First-principles data

Formula  Symmetry  System  Theory  Energy relative to the P21/m order [meV/atom]
AsITe  Pm, monoclinic  Pm-ordered, unlike-pair fraction 67%  RPA@r²SCAN  149.5